## W₂Zn₂SrBa₃O₁₂ in R3m
r2SCAN meta-GGA results
vibrational entropy (50 K): 44 J/(mol K)
vibrational entropy (100 K): 152 J/(mol K)
vibrational entropy (200 K): 344 J/(mol K)
vibrational entropy (298 K): 496 J/(mol K)
vibrational entropy (600 K): 806 J/(mol K)
vibrational entropy (1000 K): 1050 J/(mol K)

## SnZnBi₂O₆ in P2₁/c
r2SCAN meta-GGA results
vibrational entropy (50 K): 32 J/(mol K)
vibrational entropy (100 K): 86 J/(mol K)
vibrational entropy (200 K): 185 J/(mol K)
vibrational entropy (298 K): 262 J/(mol K)
vibrational entropy (600 K): 421 J/(mol K)
vibrational entropy (1000 K): 544 J/(mol K)

## orthorhombic RbClO₄
r2SCAN meta-GGA results
vibrational entropy (50 K): 32.4 J/(mol K)
vibrational entropy (100 K): 72.6 J/(mol K)
vibrational entropy (200 K): 125.4 J/(mol K)
vibrational entropy (298 K): 162.6 J/(mol K)
vibrational entropy (600 K): 244.8 J/(mol K)
vibrational entropy (1000 K): 314.4 J/(mol K)
observed: standard entropy = 161.1 J/(mol K) (298 K)

## CuNO3 in R-3c
r2SCAN meta-GGA results
vibrational entropy (50 K): 10.0 J/(mol K)
vibrational entropy (100 K): 34.0 J/(mol K)
vibrational entropy (200 K): 75.0 J/(mol K)
vibrational entropy (298 K): 106.0 J/(mol K)
vibrational entropy (600 K): 173.5 J/(mol K)
vibrational entropy (1000 K): 231.0 J/(mol K)

## CaSr₂O₃ in P3̄m1
r2SCAN meta-GGA results
vibrational entropy (50 K): 7.8 J/(mol K)
vibrational entropy (100 K): 36.6 J/(mol K)
vibrational entropy (200 K): 100.2 J/(mol K)
vibrational entropy (298 K): 150.0 J/(mol K)
vibrational entropy (600 K): 247.8 J/(mol K)
vibrational entropy (1000 K): 322.2 J/(mol K)

## Ba₃Sb₂ in P3̄m1
r²SCAN+rVV10 results
vibrational entropy (50 K): 59.0 J/(mol K)
vibrational entropy (100 K): 128.0 J/(mol K)
vibrational entropy (200 K): 209.0 J/(mol K)
vibrational entropy (298 K): 258.0 J/(mol K)
vibrational entropy (600 K): 344.5 J/(mol K)
vibrational entropy (1000 K): 408.0 J/(mol K)

## V₂NiO₆ in C2/c
r²SCAN+U results
vibrational entropy (50 K): 12.6 J/(mol K)
vibrational entropy (100 K): 45.0 J/(mol K)
vibrational entropy (200 K): 116.1 J/(mol K)
vibrational entropy (298 K): 175.5 J/(mol K)
vibrational entropy (600 K): 304.2 J/(mol K)
vibrational entropy (1000 K): 411.3 J/(mol K)

## Ni₂MgF₆ in P3̄1m
r²SCAN+U results
vibrational entropy (50 K): 7.2 J/(mol K)
vibrational entropy (100 K): 36.9 J/(mol K)
vibrational entropy (200 K): 115.2 J/(mol K)
vibrational entropy (298 K): 182.7 J/(mol K)
vibrational entropy (600 K): 324.0 J/(mol K)
vibrational entropy (1000 K): 435.6 J/(mol K)

## LiClO4·3H2O in P63mc
r²SCAN+rVV10 results
vibrational entropy (50 K): 20 J/(mol K)
vibrational entropy (100 K): 63 J/(mol K)
vibrational entropy (200 K): 150 J/(mol K)
vibrational entropy (298 K): 225 J/(mol K)
vibrational entropy (600 K): 396 J/(mol K)
vibrational entropy (1000 K): 546 J/(mol K)
observed: standard entropy = 254.8 J/(mol K) for LiClO4(H2O)3 (298 K)

## Na3SmBr6 in R-3
r²SCAN+rVV10 results
vibrational entropy (50 K): 91 J/(mol K)
vibrational entropy (100 K): 206 J/(mol K)
vibrational entropy (200 K): 359 J/(mol K)
vibrational entropy (298 K): 454 J/(mol K)
vibrational entropy (600 K): 626 J/(mol K)
vibrational entropy (1000 K): 753 J/(mol K)

## CeB2O4Cl in P-1
r²SCAN+U results
vibrational entropy (50 K): 12.0 J/(mol K)
vibrational entropy (100 K): 43.2 J/(mol K)
vibrational entropy (200 K): 100.8 J/(mol K)
vibrational entropy (298 K): 147.2 J/(mol K)
vibrational entropy (600 K): 251.2 J/(mol K)
vibrational entropy (1000 K): 341.6 J/(mol K)

## ScYO₃ in Ibca
r2SCAN meta-GGA results
vibrational entropy (50 K): 3.0 J/(mol K)
vibrational entropy (100 K): 16.5 J/(mol K)
vibrational entropy (200 K): 55.0 J/(mol K)
vibrational entropy (298 K): 90.0 J/(mol K)
vibrational entropy (600 K): 166.5 J/(mol K)
vibrational entropy (1000 K): 227.5 J/(mol K)

## Ba₂GeP₂ in P2₁/c
r²SCAN+rVV10 results
vibrational entropy (50 K): 26.5 J/(mol K)
vibrational entropy (100 K): 72.5 J/(mol K)
vibrational entropy (200 K): 141.0 J/(mol K)
vibrational entropy (298 K): 186.5 J/(mol K)
vibrational entropy (600 K): 271.0 J/(mol K)
vibrational entropy (1000 K): 334.0 J/(mol K)

## VPbO₃Cl in Pnma
r²SCAN+rVV10 results
vibrational entropy (50 K): 23.4 J/(mol K)
vibrational entropy (100 K): 57.6 J/(mol K)
vibrational entropy (200 K): 116.4 J/(mol K)
vibrational entropy (298 K): 160.2 J/(mol K)
vibrational entropy (600 K): 251.4 J/(mol K)
vibrational entropy (1000 K): 324.6 J/(mol K)

## Sn₂Co₂₁B₆ in Fm3̄m
r2SCAN meta-GGA results
vibrational entropy (50 K): 38 J/(mol K)
vibrational entropy (100 K): 177 J/(mol K)
vibrational entropy (200 K): 476 J/(mol K)
vibrational entropy (298 K): 708 J/(mol K)
vibrational entropy (600 K): 1172 J/(mol K)
vibrational entropy (1000 K): 1531 J/(mol K)

## SnHgCu₂Te₃S in Cm
r²SCAN+rVV10 results
vibrational entropy (50 K): 68.0 J/(mol K)
vibrational entropy (100 K): 151.2 J/(mol K)
vibrational entropy (200 K): 268.0 J/(mol K)
vibrational entropy (298 K): 343.2 J/(mol K)
vibrational entropy (600 K): 479.2 J/(mol K)
vibrational entropy (1000 K): 580.8 J/(mol K)

## MoDyO₄Cl in C2/m
r2SCAN meta-GGA results
vibrational entropy (50 K): 17.5 J/(mol K)
vibrational entropy (100 K): 55.3 J/(mol K)
vibrational entropy (200 K): 123.9 J/(mol K)
vibrational entropy (298 K): 175.0 J/(mol K)
vibrational entropy (600 K): 280.7 J/(mol K)
vibrational entropy (1000 K): 365.4 J/(mol K)

## AlGa₇As₈ in F4̄3m
r2SCAN meta-GGA results
vibrational entropy (50 K): 51 J/(mol K)
vibrational entropy (100 K): 163 J/(mol K)
vibrational entropy (200 K): 363 J/(mol K)
vibrational entropy (298 K): 504 J/(mol K)
vibrational entropy (600 K): 771 J/(mol K)
vibrational entropy (1000 K): 973 J/(mol K)

## NiPt₂Ge in Fmmm
r2SCAN meta-GGA results
vibrational entropy (50 K): 19.6 J/(mol K)
vibrational entropy (100 K): 57.6 J/(mol K)
vibrational entropy (200 K): 114.8 J/(mol K)
vibrational entropy (298 K): 152.0 J/(mol K)
vibrational entropy (600 K): 220.0 J/(mol K)
vibrational entropy (1000 K): 270.8 J/(mol K)

## beta-Ga₂Se₃
r2SCAN meta-GGA results
vibrational entropy (50 K): 25.0 J/(mol K)
vibrational entropy (100 K): 68.0 J/(mol K)
vibrational entropy (200 K): 135.5 J/(mol K)
vibrational entropy (298 K): 181.0 J/(mol K)
vibrational entropy (600 K): 265.5 J/(mol K)
vibrational entropy (1000 K): 328.5 J/(mol K)
observed: Ga2Se3 (phase not stated): standard entropy = 192.1 J/(mol K) (298 K)

## C4H4MnN8O2 in P21/c
r²SCAN+rVV10 results
vibrational entropy (50 K): 28 J/(mol K)
vibrational entropy (100 K): 84 J/(mol K)
vibrational entropy (200 K): 182 J/(mol K)
vibrational entropy (298 K): 264 J/(mol K)
vibrational entropy (600 K): 464 J/(mol K)
vibrational entropy (1000 K): 652 J/(mol K)

## CaZn2 in Imma
r2SCAN meta-GGA results
vibrational entropy (50 K): 12.9 J/(mol K)
vibrational entropy (100 K): 42.6 J/(mol K)
vibrational entropy (200 K): 86.4 J/(mol K)
vibrational entropy (298 K): 114.6 J/(mol K)
vibrational entropy (600 K): 165.9 J/(mol K)
vibrational entropy (1000 K): 204.0 J/(mol K)
observed: standard entropy = 101.7 J/(mol K) (298 K)

## altaite (PbTe)
r²SCAN+rVV10 results
vibrational entropy (50 K): 28.2 J/(mol K)
vibrational entropy (100 K): 57.0 J/(mol K)
vibrational entropy (200 K): 90.0 J/(mol K)
vibrational entropy (298 K): 109.6 J/(mol K)
vibrational entropy (600 K): 144.2 J/(mol K)
vibrational entropy (1000 K): 169.8 J/(mol K)
observed: standard entropy = 110.04 J/(mol K)

## GeS₂ in P4₂/nmc
r²SCAN+rVV10 results
vibrational entropy (50 K): 8.4 J/(mol K)
vibrational entropy (100 K): 25.2 J/(mol K)
vibrational entropy (200 K): 57.3 J/(mol K)
vibrational entropy (298 K): 81.9 J/(mol K)
vibrational entropy (600 K): 130.5 J/(mol K)
vibrational entropy (1000 K): 167.7 J/(mol K)
observed: GeS2 (phase not stated): standard entropy = 87 J/(mol K) (298 K)